Crystal; Space group; Method; Result
orthorhombic CdSnAsP; I2₁2₁2₁, no. 24; r2SCAN+rVV10; "principal component of the electric field gradient at the cadmium site -3.52 ×10²¹ V/m²; (V_xx − V_yy)/V_zz at the Cd site 0.10; principal component of the electric field gradient at the tin site 1.02 ×10²¹ V/m²; (V_xx − V_yy)/V_zz at the Sn site 0.80; principal component of the electric field gradient at the arsenic site -15.3 ×10²¹ V/m²; (V_xx − V_yy)/V_zz at the As site 0.72"
NiPdCuAl; I-4m2; DFT-r2SCAN; "principal component of the electric field gradient at the aluminum site -0.65 ×10²¹ V/m²; (V_xx − V_yy)/V_zz at the Al site 0.00; Al quadrupolar coupling constant C_Q (absolute value) 2.31 MHz; highest Al NQR frequency 0.694 MHz"
tetragonal HfMoCu; P4/nmm, no. 129; DFT-r2SCAN; "principal component of the electric field gradient at the hafnium site 6.44 ×10²¹ V/m²; (V_xx − V_yy)/V_zz at the Hf site 0.00; Hf quadrupolar coupling constant C_Q (absolute value) 525 MHz; highest Hf NQR frequency 113 MHz; principal component of the electric field gradient at the molybdenum site 1.74 ×10²¹ V/m²; (V_xx − V_yy)/V_zz at the Mo site 0.00"
hexagonal Nb₄ZnGeC₂; P-6m2, no. 187; DFT-r2SCAN; "principal component of the electric field gradient at the zinc site -8.06 ×10²¹ V/m²; (V_xx − V_yy)/V_zz at the Zn site 0.00; Zn quadrupolar coupling constant C_Q (absolute value) 23.8 MHz; highest Zn NQR frequency 7.13 MHz; principal component of the electric field gradient at the germanium site -14.2 ×10²¹ V/m²; (V_xx − V_yy)/V_zz at the Ge site 0.00"
rhombohedral Ca₂Ir₃Ga; R-3m, no. 166; DFT-r2SCAN; "principal component of the electric field gradient at the calcium site -0.75 ×10²¹ V/m²; (V_xx − V_yy)/V_zz at the Ca site 0.00; Ca quadrupolar coupling constant C_Q (absolute value) 0.743 MHz; highest Ca NQR frequency 0.159 MHz; principal component of the electric field gradient at the gallium site -8.25 ×10²¹ V/m²; (V_xx − V_yy)/V_zz at the Ga site 0.00"
Ba2GaSbN; P21/m; r2SCAN+rVV10; "principal component of the electric field gradient at the gallium site -11.2 ×10²¹ V/m²; (V_xx − V_yy)/V_zz at the Ga site 0.29; Ga quadrupolar coupling constant C_Q (absolute value) 46.5 MHz; highest Ga NQR frequency 23.6 MHz; principal component of the electric field gradient at the antimony site -18.7 ×10²¹ V/m²; (V_xx − V_yy)/V_zz at the Sb site 0.63"
trigonal K₂Ti₂Sn₂O₇; P-3m1, no. 164; DFT-r2SCAN; "principal component of the electric field gradient at the potassium site 0.36 ×10²¹ V/m²; (V_xx − V_yy)/V_zz at the K site 0.00; K quadrupolar coupling constant C_Q (absolute value) 0.530 MHz; highest K NQR frequency 0.265 MHz; principal component of the electric field gradient at the titanium site 3.51 ×10²¹ V/m²; (V_xx − V_yy)/V_zz at the Ti site 0.00"
trigonal AcCuAsH; P3m1, no. 156; DFT-r2SCAN; "principal component of the electric field gradient at the arsenic site -7.15 ×10²¹ V/m²; (V_xx − V_yy)/V_zz at the As site 0.00; As quadrupolar coupling constant C_Q (absolute value) 53.8 MHz; highest As NQR frequency 26.9 MHz; principal component of the electric field gradient at the hydrogen site 0.075 ×10²¹ V/m²; (V_xx − V_yy)/V_zz at the H site 0.00"
KLiHfO3; Cmcm; DFT-r2SCAN; "principal component of the electric field gradient at the potassium site 3.57 ×10²¹ V/m²; (V_xx − V_yy)/V_zz at the K site 0.36; K quadrupolar coupling constant C_Q (absolute value) 5.21 MHz; highest K NQR frequency 2.66 MHz; principal component of the electric field gradient at the lithium site -0.137 ×10²¹ V/m²; (V_xx − V_yy)/V_zz at the Li site 0.55"
monoclinic AgBiO(SeO₄); C2/c, no. 15; DFT-r2SCAN; "principal component of the electric field gradient at the selenium site 1.25 ×10²¹ V/m²; (V_xx − V_yy)/V_zz at the Se site 0.26"
monoclinic Ti₃CTe₃; P2₁/m, no. 11; DFT-r2SCAN; "principal component of the electric field gradient at the carbon site -0.80 ×10²¹ V/m²; (V_xx − V_yy)/V_zz at the C site 0.24"
Ca2FeSbO6; I4/m; r2SCAN+U; "principal component of the electric field gradient at the antimony site 1.65 ×10²¹ V/m²; (V_xx − V_yy)/V_zz at the Sb site 0.00; Sb quadrupolar coupling constant C_Q (absolute value) 21.7 MHz; highest Sb NQR frequency 6.50 MHz"